First-principles data

1. NaMnNpBr6 [P-31c]: r2SCAN+U+rVV10 hole effective mass along c 35 m_e
2. Ag1 Ba1 Cl5 Rb2 [Cmc21, no. 36]: r2SCAN+rVV10 hole effective mass along a 1.8 m_e, hole effective mass along c 9.1 m_e